PbGa12O19 (No. 194) / r2SCAN / energy separation between the two highest valence bands 0.00 eV